## CsCd2Se3 [P41212]
r²SCAN+rVV10 results
remark: the crystal is unstable
exothermicity of the O2 uptake reaction: 3.48 eV per molecule

## Na2 S3 Ti1 [C2/m]
r²SCAN+rVV10 results
exothermicity of the O2 uptake reaction: 5.27 eV per molecule
O2 uptake by weight in the first reaction step: 12.6 %

## Bi1 Se2 Tl1 [Fd-3m]
r²SCAN+rVV10 results
remark: the crystal is unstable
exothermicity of the O2 uptake reaction: 3.11 eV per molecule

## As1 Cu2 P3 [P-1]
r2SCAN results
exothermicity of the O2 uptake reaction: 5.79 eV per molecule

## Ge1 N2 Zn1 [P-4m2]
r2SCAN results
remark: the crystal is unstable
exothermicity of the O2 uptake reaction: 5.15 eV per molecule

## TlSn2IrS6 [R-3]
r²SCAN+rVV10 results
exothermicity of the O2 uptake reaction: 4.18 eV per molecule
O2 uptake by weight in the first reaction step: 5.8 %

## Cd2 Mg1 Mn1 Te4 [Pmn21], species: O2
r²SCAN+rVV10 results
exothermicity of the O2 uptake reaction: 8.23 eV per molecule
O2 uptake by weight in the first reaction step: 2.0 %